Calculated properties

BEEF-vdW gives PtTeSe in P2/m a mean atomic volume of 25.0 Å³ per atom.
r2SCAN+rVV10 gives C10H9Cl2NO3 in P-1 a mean atomic volume of 10.3 Å³ per atom.
r²SCAN predicts that PmAlH6 in R-3m has a mean atomic volume of 9.0 Å³ per atom.
r²SCAN gives Ca3Cu7Zn2 in R-3m a mean atomic volume of 16.3 Å³ per atom.